Computed values

PBE gives B82 Ni2In a unit-cell volume (6 atoms) of 84.97 Å³ and a volume per atom of 14.16 Å³.
r²SCAN gives Ga1 Hf6 N1 Sc1 (space group F-43m) a unit-cell volume of 692.1 Å³, a number of atoms in the cell of 36 and a volume per atom of 19.23 Å³.
PBE predicts that L1₁-ordered PtCu has a unit-cell volume (hexagonal axes, 6 atoms) of 84.71 Å³.
LDA gives S5 Te3 Ti4 (space group P3m1) a unit-cell volume of 246.6 Å³ and a number of formula units Z of 1.
r²SCAN gives sulvanite-type copper vanadium selenide a unit-cell volume of 173.9 Å³, a number of formula units Z of 1 and a volume per atom of 21.74 Å³.
PBEsol gives Ge1 Sn1 (space group P3m1) a unit-cell volume of 229.0 Å³ and a number of formula units Z of 4.
r2SCAN+rVV10 predicts that BN (space group Fmm2) has a unit-cell volume (Z = 4) of 71.28 Å³.
r²SCAN predicts that Cu1 Ni1 Y2 (space group P21/m) has a unit-cell volume (8 atoms) of 165.8 Å³ and a volume per atom of 20.73 Å³.
SevenNet-l3i5 (machine-learned potential) gives Co1 Pt3 Rh2 (space group Cmmm) a unit-cell volume of 174.4 Å³, a number of formula units Z of 2 and a volume per atom of 14.54 Å³.
WC gives CsBH4 (space group F-43m) a unit-cell volume (Z = 4) of 372.0 Å³.
HSE06 predicts that bismuth indate (space group Pmc21) has a unit-cell volume of 154.8 Å³ and a number of formula units Z of 2.
r²SCAN predicts that La1 O6 Ta2 (space group C2/m) has a unit-cell volume of 256.0 Å³ and a number of formula units Z of 2.
r²SCAN gives Pd3 Pt3 Rh1 (space group R-3) a unit-cell volume (hexagonal axes, Z = 6) of 624.9 Å³ and a volume per atom of 14.88 Å³.
r2SCAN+rVV10 gives AuCoO2 (space group R-3m) a unit-cell volume (hexagonal axes) of 130.0 Å³, a number of atoms in the cell of 12 and a volume per atom of 10.83 Å³.
rigid-ion Morse (force field) gives calcium orthostannate (space group Pbam) a unit-cell volume of 184.3 Å³, a number of formula units Z of 2 and a volume per atom of 13.16 Å³.
mBEEF gives Li4 Rb4 Se1 Te3 (space group I4mm) a unit-cell volume (24 atoms) of 748.6 Å³.
r²SCAN gives niobium monoselenide (space group P-6m2) a unit-cell volume (Z = 1) of 35.69 Å³.
r²SCAN predicts that CuGaTeSe (space group Cc) has a unit-cell volume of 391.5 Å³ and a number of atoms in the cell of 16.
MACE-MPA-0 (machine-learned potential) predicts that indium antimonide-IV (space group Cmcm) (remark: doubtful: it relaxed to a cell whose proportions differ from the given one's by over 8%) has a unit-cell volume (24 atoms) of 705.0 Å³.
PBEsol predicts that Ga4 Ni3 (space group C2/m) has a unit-cell volume of 196.9 Å³ and a number of atoms in the cell of 14.
PBE predicts that Fe2 Si9 Sr1 (space group C2/c) has a unit-cell volume of 778.1 Å³ and a number of atoms in the cell of 48.
r²SCAN gives Fe5Co3 (space group Im-3m) a unit-cell volume of 182.6 Å³ and a number of formula units Z of 2.
r2SCAN+rVV10 predicts that Co1 Si6 Sr1 (space group P4/mmm) has a unit-cell volume of 129.4 Å³ and a number of formula units Z of 1.
PBE predicts that Mn1 Ni1 Si1 (space group F-43m) has a unit-cell volume of 162.2 Å³ and a number of formula units Z of 4.